Simulation summary

Al2S3 [R-3c] by r2SCAN, harmonic => ω_upper/ω_lower of the lowest phonon gap (r2SCAN, 1 if none) 1, E_ZPE (r2SCAN) 51.8 meV per atom, r²SCAN-calculated S_vib at 298 K 106.0 J/(mol K) [experimental value: Al2S3 (P61): standard entropy 116.9 J/(mol K) (single crystal, 298 K)]